DFT results

TlCm3O6 (Cmc21) / r²SCAN shifted to the HSE06 gap / refractive index along the a axis at 589 nm 2.28 / refractive index along the b axis at 589 nm 2.38 / n (E ∥ c, λ = 589 nm) 2.55
YPSe3S (P-1, triclinic), temperature: 300 K / r²SCAN+rVV10 / upper cut-off frequency enclosing 50% of the integrated spectral thermal conductivity κ(ω) for 100 nm grains 34 cm-1 / upper cut-off frequency enclosing 90% of the integrated spectral thermal conductivity κ(ω) for 100 nm grains 161 cm-1
Sc2Mn3Si5 (Ibam, orthorhombic) / DFT (r2SCAN) / magnetization 0.052 T / spin polarization at the Fermi level 1 %
Cu2CdGeTe2Se2 (Fmm2, orthorhombic), Se-on-Te antisite, defect formation energy minimized over growth conditions / r²SCAN+rVV10 with HSE06 band edges / formation energy for EF in the middle of the band gap -0.03 eV